Within r2SCAN+D3(BJ), RuW₃O₈ (space group Immm, #71) (remark: doubtful: the cell and its end members may not have kept one structure) is found to have an excess enthalpy over a mechanical mixture of P42/mnm RuO₂ and P42/mnm WO₂ of -79.99 meV atom⁻¹.